First-principles data

Calculations on tetragonal Zr4AuIn3 (No. 123) with r2SCAN, intrinsic part, bands filled at 300 K yield a spin Hall conductivity in r2SCAN with the spin along its own flow of 18 ħ/e S/cm and a spin Hall conductivity in r2SCAN of -246 ħ/e S/cm.